Computed values

We ran r2SCAN meta-GGA on NbNiRhGa [I-4m2] and found that its net magnetic moment is 1.03 μB per formula unit.
When TlUO$_3$Cl [P2$_1$/m] is calculated with r2SCAN meta-GGA, the total spin moment is 0.00 μB per formula unit.
When CuZn$_2$GaS$_4$ [Cm] is calculated with HSE06 hybrid DFT, the magnetic moment is 0.00 μB/formula unit.
We ran r2SCAN meta-GGA on La2RuAlO6 [R-3] (remark: other calculations of this phase find no net moment) and found that its total magnetic moment is 1.0 μB/formula unit.
When Ru$_2$Al$_3$ [I4/mmm] is calculated with r2SCAN meta-GGA, the total magnetic moment is 0.00 μB per formula unit.
When Y4Si2PO8Cl [P21/m] is calculated with r2SCAN meta-GGA, the net moment is 0.00 μB/formula unit.
We ran r2SCAN+rVV10 on Cd2GaAsS2 [Cmc21] and found that its magnetic moment is 0.00 μB per formula unit.
When Ti$_6$Ni$_5$Ir [C2/m] is calculated with r2SCAN meta-GGA, the total magnetization is 0.00 μB per formula unit.
When RaSc$_2$O$_4$ [Pnma] is calculated with r2SCAN meta-GGA, the total magnetic moment is 0.00 μB per formula unit.
We ran DFT (PBEsol) on PdNi$_7$ [P-6m2] and found that its total spin moment is 4.81 μB/formula unit.
We ran HSEsol on Sr$_2$TiRuO$_6$ [P4/mmm] (remark: other calculations of this phase find no net moment) and found that its magnetic moment per formula unit is 2.0 μB.
When ThNiRuB$_2$ [C2/c] is calculated with r2SCAN meta-GGA, the net moment per formula unit is 0.00 μB.
We ran DFT (PBE) on LuCoSi2 [Immm] and found that its net moment per formula unit is 0.00 μB.
When Sr$_5$Au$_4$ [P2$_1$/c] is calculated with r2SCAN meta-GGA, the total spin moment is 0.00 μB/formula unit.
We ran optB86b-vdW on Fe$_5$Al$_4$Si [P4/mmm] and found that its magnetic moment per formula unit is 2.36 μB.
We ran r2SCAN+U on FeTiTaO$_6$ [Fdd2] and found that its magnetic moment per formula unit is 0.00 μB.